Ag4Ti(100) slab (I4/m), film thickness 6.4 Å by r2SCAN+SOC -> density of states within about 0.2 eV of the Fermi level 0.885 states/eV per atom
K2AcScTe4 (P2/m) by r2SCAN+rVV10 -> volume 36.6 Å³/atom
AlBa11Sb3As6 (Iba2) by r2SCAN meta-GGA -> net magnetic moment 0.00 μB/atom
CdNa4P2 (R-3m) by r2SCAN+rVV10 -> shear modulus 13.7 GPa, Young's modulus 35.1 GPa, Poisson ratio 0.28, density 2.44 g/cm³, hydrostatic bulk modulus 26.5 GPa, universal anisotropy index 1.9
ordered V3Sn0.5Si0.5 (Pm-3) by r2SCAN meta-GGA -> magnetisation 0.15 T, spin polarisation at Fermi level -46 %
NiO (Fm-3m) by DFT-LDA (remark: not the ground state) -> density of states within about 0.2 eV of the Fermi level 0.895 states/eV per atom, mean Fermi velocity 4.254 10⁵ m/s, largest spin moment on one atom 0.000 μB; vs experimental value: ordered moment 1.8 μB (for Ni, antiferromagnetic)
W3Ta2 (P4/mmm) by r2SCAN meta-GGA -> states at the Fermi level per eV per atom of its element (Ta 5d) 0.38, states at the Fermi level per eV per atom of its element (W 5d) 0.46
Ag4BrF3 (Cmmm) by r2SCAN meta-GGA -> electrons per atom (filled shells, Ag 4d) 9.9, band centre from the Fermi level (filled shells, Ag 4d) -2.13 eV, electrons per atom (filled shells, Br 4p) 5.4, band centre from the Fermi level (filled shells, Br 4p) -3.68 eV, electrons per atom (filled shells, F 2p) 5.7, band centre from the Fermi level (filled shells, F 2p) -3.99 eV
InNb3O6 (P-62m) by r2SCAN meta-GGA -> bulk modulus 79 GPa
Sn5InNi3 (C2/m) by r2SCAN meta-GGA -> plasma frequency 4.66 eV, rms Fermi velocity 8.04 ×10⁵ m/s, resistivity times mean free path 19.3 ×10⁻¹⁶ Ω m², lowest plasma frequency 4.05 eV, highest plasma frequency 5.54 eV, resistivity times mean free path along best axis 14.3 ×10⁻¹⁶ Ω m²
Ag2SeF6 (P4_2/mnm) by HSE06 hybrid DFT -> formation energy -1.40 eV/atom
KTlAg2Cl6 (R3) by r2SCAN+rVV10 -> mean Bader charge (K) 0.86 e, mean Bader charge (Tl) 1.38 e, mean Bader charge (Ag) 0.63 e, mean Bader charge (Cl) -0.58 e
PdSbF6 (Fm-3m) by r2SCAN meta-GGA -> mean Bader charge (Pd) 1.12 e, mean Bader charge (Sb) 3.15 e, mean Bader charge (F) -0.71 e
R-3m MoB2(01-12) on P-6m2 InSe(0001) by r2SCAN+rVV10 (remark: this method failed a lab check: work of separation) -> work of separation 0.96 J/m²
NiFe3 (Pm-3n) by r2SCAN meta-GGA -> field gradient Vzz (Fe) -4.16 ×10²¹ V/m², field gradient's asymmetry (Fe) 0.00, field gradient Vzz (Ni) 0.00 ×10²¹ V/m²
Fe6Y12Sb (Im-3) by r2SCAN meta-GGA -> sizes of spin moments (with spin-orbit coupling, Fe) 2.22 μB, net spin moment (with spin-orbit coupling) 9.03 μB per formula unit
Sr3SiO (Imma), mobile holes (h⁺) by HSE06 + spin-orbit coupling -> Seebeck coefficient at 600 K (doping 1e+18 per cm³) 499 μV/K, Seebeck coefficient at 600 K (doping 1e+19 per cm³) 314 μV/K, Seebeck coefficient at 600 K (doping 1e+20 per cm³) 150 μV/K, Seebeck coefficient at 600 K (doping 1e+21 per cm³) 49 μV/K
SnTiGaCl6 (C2) by r2SCAN+U+rVV10 -> energy above hull 85 meV/atom, density 3.02 g/cm³, formation energy with spin-orbit coupling -1.340 eV/atom
Cs2GeP4O13 (P-1) by r2SCAN meta-GGA -> hole mass (at 5° from a) 19 m_e
Ca5Zn (P4/mmm) by r2SCAN meta-GGA -> interband ε2 (3 eV) 2.7, interband ε2 (5 eV) 2.8
CaSrNBr (R-3m) by DFT (PBEsol) -> mean electron effective mass 0.54 m_e
Co5Al3Ga3 (Imm2) by DFT-LDA (remark: doubtful: it includes the strain energy of another functional's geometry) -> energy of mixing from Co5Ga6 and Co5Al6 in the Immm structure -2.758 meV/atom
Pb6ScCa (P4/mmm) by N12 -> volume 28.1 Å³/atom
ordered AgInSe0.5S1.5 (Pm) by LAK (remark: doubtful: it includes the strain energy of another functional's geometry) -> energy of mixing from AgInS2 and AgInSe2 in the Pmn21 structure -0.155 meV/atom
La6CoSn2S14 (P3) by r2SCAN meta-GGA -> effective density of valence states at 300 K 3.9e+20 per cm³, distance to the next valence band of its spin 0.00 eV, distance to the valence top of the other spin 0.00 eV
LaTa4N6 (Cmcm) by HSE06 hybrid DFT -> calculated band gap with spin-orbit coupling 0.00 eV
TlAuI4 (C2/m) by HSE06 hybrid DFT -> calculated band gap 0.92 eV
GaY2As (Cmcm) by r2SCAN meta-GGA -> interband ε2 (0.5 eV) 15, interband ε2 (0.75 eV) 8.2, interband ε2 (1 eV) 11, interband ε2 (1.25 eV) 8.6, interband ε2 (1.5 eV) 9.6, interband ε2 (2 eV) 13
In0.375Al0.625N/In0.1875Ga0.8125N on GaN(0001) by HSE06 + spin-orbit coupling -> calculated first layer's gap 2.795 eV, calculated second layer's gap 2.385 eV
trirutile WCr2O6 by r2SCAN meta-GGA -> lowest optical vibration at Γ 93 cm⁻¹
CoLi5Cl8 (Cmmm) by r2SCAN+U -> formation energy -1.67 eV/atom
Y6IrO12 (R-3) by MACE-MPA-0 (machine-learned potential) (remark: without LO-TO splitting) -> highest zone-center phonon frequency 626 cm-1